Computed values

CaPPt in #109 / r2SCAN meta-GGA / ε″ (interband, 0.5 eV) 48 / ε″ (interband, 0.75 eV) 12 / ε″ (interband, 1 eV) 6.9 / ε″ (interband, 1.25 eV) 18 / ε″ (interband, 1.5 eV) 12 / ε″ (interband, 2 eV) 16
As4PS3Sc8 in #166 / r2SCAN meta-GGA / ε″ (interband, 0.5 eV) 2.0 / ε″ (interband, 0.75 eV) 0.78 / ε″ (interband, 1 eV) 1.0 / ε″ (interband, 1.25 eV) 2.7 / ε″ (interband, 1.5 eV) 4.6 / ε″ (interband, 2 eV) 7.0
SrIr6Si4 in P-6m2 / r2SCAN meta-GGA / ε″ (interband, 0.5 eV) 32 / ε″ (interband, 0.75 eV) 28 / ε″ (interband, 1 eV) 24 / ε″ (interband, 1.25 eV) 26 / ε″ (interband, 1.5 eV) 24 / ε″ (interband, 2 eV) 22
LaNb2Ir2 in I4/mmm / r2SCAN meta-GGA / ε″ (interband, 0.5 eV) 18 / ε″ (interband, 0.75 eV) 26 / ε″ (interband, 1 eV) 21 / ε″ (interband, 1.25 eV) 21 / ε″ (interband, 1.5 eV) 20 / ε″ (interband, 2 eV) 25